## O6 Se2 Sn1 in No. 14, chlorine-for-oxygen substitution, Wyck. 4e, frac. coords [0.08, 0.06, 0.74]
HSE results
trap level E_t − E_v (0/+): 2.68 eV
trap depth E_c − E_t (0/+): 2.27 eV
trap level E_t − E_v (-/0): 3.64 eV
trap depth E_c − E_t (-/0): 1.31 eV